LaScO3/KxNa1−xNbO3 (x = 0.5) interface on NdScO3(001)
functional: a dielectric-dependent hybrid+SOC
hole barrier from the first layer into the second: -0.191 eV
theoretical first layer's gap: 6.184 eV
theoretical second layer's gap: 2.911 eV

barium sulfide (space group R3m)
functional: r2SCAN meta-GGA
density: 4.269 g/cm³
mean distance to the nearest neighbour: 3.196 Å
lattice constant a: 4.432 Å
lattice constant c: 23.23 Å
mean distance from the Ba site to its 6 nearest neighbours: 3.209 Å
measured: BaS (cubic, Fm-3m): density = 4.3 g/cm³ (293 K)

Li2HgSnSe4 (space group I-42m)
functional: r2SCAN meta-GGA
energy of formation: -0.8 eV/atom

strontium selenite (space group P21/m), (001) surface, 12.5 Å slab
functional: HSE06 hybrid DFT
surface electron affinity: 1.3 eV

silver orthoborate (space group R-3c), beryllium-for-boron substitution, at the chemical potentials of the host's decomposition phases
functional: r²SCAN with HSE06 band edges
remark: further charges may be stable
formation energy with Fermi level at valence band top (charge 0): 1.37 eV
formation energy with Fermi level at valence band top (charge -1): 2.23 eV

CuAg2C3N3SeS2 (space group Cm)
functional: r²SCAN+D4
theoretical band gap: 2.3 eV

ScZr4B4C3 (space group P3m1)
functional: r2SCAN meta-GGA
phonon-limited resistivity at 300 K along the best direction in r2SCAN: 39.63 μΩ cm

Mn2Pd6B (space group P4/mmm)
functional: r2SCAN meta-GGA
mean Bader charge (Mn): 0.96 e
mean Bader charge (Pd): -0.37 e
mean Bader charge (B): 0.27 e

CsAsBrF3 (space group P-1)
functional: r2SCAN meta-GGA
quadrupole coupling size (As): 179 MHz
highest NQR line (As): 89.5 MHz
field gradient Vzz (Br): -7.97 ×10²¹ V/m²
field gradient's asymmetry (Br): 0.27
quadrupole coupling size (Br): 59.5 MHz
highest NQR line (Br): 30.1 MHz

WPt6Au (space group P4/mmm)
functional: r2SCAN meta-GGA
shear modulus: 78.3 GPa
Young's modulus: 213 GPa
Poisson ratio: 0.36
density: 20.7 g/cm³
hydrostatic bulk modulus: 259 GPa
universal anisotropy index: 0.31

Ca2AlTaO6 (space group I4/m)
functional: r²SCAN shifted to the HSE06 gap
onset of direct absorption at 1 per μm: 5.76 eV
theoretical onset above band gap: 0.15 eV
onset of direct absorption at 10 per μm: 6.20 eV
direct absorption at 589 nm: 0.00 per μm
efficiency of an ideal solar cell 0.5 μm thick by direct absorption: 0.0 %

K2PbCr2O8 (space group R-3m)
functional: r2SCAN meta-GGA
remark: has imaginary modes; without LO-TO splitting
top optical phonon: 967 cm-1

NiPdSi2 (space group P4mm)
functional: DFT (PBEsol)
volume: 13 Å³/atom

Ti3SiB4 (space group P-6m2), (11-26) surface
functional: DFT (PBEsol)
surface energy: 3.1 J/m2

C24H24N2O8 (space group P-1)
functional: r²SCAN+SOC
valence spin splitting: 0.00 meV
valence spin splitting coefficient α: 0.00 eV Å
conduction spin splitting: 0.00 meV
conduction spin splitting coefficient α: 0.00 eV Å

TiFe2Ga (space group P4/mmm)
functional: DFT-LDA
density of states within about 0.4 eV of the Fermi level: 1.085 states/eV per atom
largest spin moment on one atom: 0.371 μB